Simulation summary

compound & symmetry & method & remark & result \\
\hline
Ga$_{3}$BP$_{4}$ & Pmm2 & DFT-r2SCAN & - & conventional cell volume (Z = 1) 142.9 Å³; volume per atom 17.86 Å³ \\
TlTaO$_{3}$ & Pm$\bar{3}$m & DFT-r2SCAN & - & cell volume V 66.15 Å³; number of atoms in the cell 5; volume per atom 13.23 Å³ \\
Fe$_{2}$PtPd & I4/mmm & DFT-PBE & - & unit cell volume 445.3 Å³; number of atoms in the cell 32 \\
BaInAl & Pnma & DFT-r2SCAN & - & cell volume (12 atoms) 358.4 Å³ \\
Ga$_{2}$Al$_{2}$N$_{2}$AsP & Pm & MACE-MPA-0 (machine-learned potential) & - & unit cell volume (8 atoms) 130.5 Å³ \\
In$_{2}$Ga$_{4}$As$_{5}$P & Cm & DFT-r2SCAN & - & volume of the conventional unit cell (Z = 2) 578.8 Å³ \\
WFe2Ni & P4/mmm & DFT (LDA) & doubtful & volume of the conventional unit cell (4 atoms) 44.15 Å³ \\
Ba$_{2}$Bi$_{2}$O$_{7}$ & Imma & DFT-r2SCAN & - & volume of the unit cell (44 atoms) 723.0 Å³; volume per atom 16.43 Å³ \\